Simulation summary

formula & space group & case & functional & result \\
\hline
ordered ZnS$_{0.25}$Se$_{0.75}$ & No. 121 & +2% uniaxial strain along [001] & PET-MAD-S 1.6+D3(BJ) (machine-learned potential) & E$_{strained}$ − E$_{unstrained}$ 1.466 meV per atom; uniaxial stress (tension positive) 1.116 GPa \\
Cu2CdSiSe4 & Pmn21 & +2.25% shear strain between [100] and [001] & PET-OMat-S (machine-learned potential) & E$_{strained}$ − E$_{unstrained}$ 0.766 meV per atom; shear stress 0.482 GPa \\